Computed values

r2SCAN meta-GGA run on Ir4Cu3CaO12 (No. 204) finished: magnetic moment = 0.92 μB per formula unit
DFT (PBE) run on PbTi3 (No. 221) finished: total magnetic moment = 0.00 μB per formula unit
r²SCAN+rVV10 run on InMg2AgSe4 (No. 8) finished: magnetic moment = 0.00 μB per formula unit
r2SCAN meta-GGA run on FeBaN2 (No. 15) finished: magnetic moment per formula unit = 0.00 μB
DFT-LDA run on AlNiCoNb (No. 215) (remark: doubtful; another spin order may be lower) finished: net magnetic moment = 0.90 μB per formula unit
r2SCAN meta-GGA run on Cd2Ag2Mg (No. 12) finished: total spin moment = 0.00 μB/formula unit
r²SCAN+rVV10 run on EuPF6Cl (No. 129) (remark: the magnetic order is undecided) finished: net magnetic moment = 7.00 μB/formula unit
OFR2 run on Pt2PuSi2 (No. 129) (remark: not the ground state) finished: net moment = 5.11 μB/formula unit
r2SCAN meta-GGA run on potassium aluminum tetrafluoride (KAlF4) (No. 8) finished: magnetic moment per formula unit = 0.00 μB
DFT (PBE) run on Mo3Be2N4 (No. 164) finished: total spin moment = 0.00 μB/formula unit
r2SCAN meta-GGA run on MnLiIO6 (No. 149) finished: net magnetic moment per formula unit = 0.00 μB
HSE06 hybrid DFT run on Cu5IrCa6As6 (No. 189) finished: net moment = 0.00 μB per formula unit
DFT (PBE) run on ErLaO3 (No. 62) (remark: 4f moments left out) finished: magnetic moment = 0.00 μB per formula unit
r²SCAN+rVV10 run on Ta3B2 (No. 127) finished: total spin moment = 0.00 μB/formula unit
DFT-LDA run on Cu2AgCo (No. 25) (remark: another spin order may be lower) finished: total magnetic moment = 1.59 μB per formula unit
r²SCAN+rVV10 run on InGa2AlAs4 (Pmn21) finished: net magnetic moment = 0.00 μB per formula unit
HSE06 hybrid DFT run on BaSr4O5 (C2/m) finished: net magnetic moment per formula unit = 0.00 μB
r2SCAN meta-GGA run on Mn4MgGe3 (No. 162) (remark: the magnetic order is undecided) finished: net magnetic moment = 14.18 μB per formula unit
LDA+U run on CrMnBa2O6 (No. 123) (remark: not the ground state) finished: total magnetic moment = 5.0 μB per formula unit
DFT (PBEsol) run on Co16NiFe (No. 12) (remark: another spin order may be lower) finished: magnetic moment = 28.92 μB/formula unit
r2SCAN meta-GGA run on AlGaSb2 (No. 160) finished: magnetic moment per formula unit = 0.00 μB
r2SCAN meta-GGA run on Sn9Eu5Li6 (No. 63) finished: total magnetic moment = 7.35 μB/formula unit
r2SCAN meta-GGA run on Al2InSc5 (No. 140) finished: magnetic moment = 1.14 μB/formula unit
DFT (PBEsol) run on W2Ta2KN5 (No. 187) finished: magnetic moment = 0.00 μB per formula unit
r²SCAN+rVV10 run on BiAu4SrBaCs3 (No. 160) finished: magnetic moment = 0.00 μB per formula unit
r2SCAN meta-GGA run on Tc8GeSi (No. 38) finished: magnetic moment = 0.00 μB/formula unit
rev-vdW-DF2 run on Al3Fe2Mn (No. 123) finished: magnetic moment per formula unit = 3.03 μB
r2SCAN meta-GGA run on Gd5Ba2Sb3Te4 (No. 139) finished: magnetic moment per formula unit = 0.00 μB
r2SCAN meta-GGA run on Ag3Ba2Ge5 (No. 115) finished: net moment = 0.00 μB/formula unit
r²SCAN+D3 run on CaSiAsBr3 (No. 156) finished: net moment = 0.00 μB per formula unit
r2SCAN meta-GGA run on FeTlLi2O4 (No. 121) finished: total magnetic moment = 0.00 μB/formula unit
r2SCAN meta-GGA run on TlCe (No. 63) finished: total magnetic moment per formula unit = 1.25 μB